First-principles data

CaCoO2 (P4/mmm); SevenNet-l3i5 (machine-learned potential); cell volume V 48.87 Å³; number of formula units Z 1
CaMgO2 (Pmmn); DFT (r2SCAN); unit cell volume (Z = 20) 1004 Å³
HfTi2Se6 (P-31m); vdW-DF-C09; volume of the unit cell (Z = 1) 200.7 Å³; volume per atom 22.29 Å³
NaYBi6 (P4/mmm); DFT (PBEsol); volume of the unit cell 232.4 Å³; number of formula units Z 1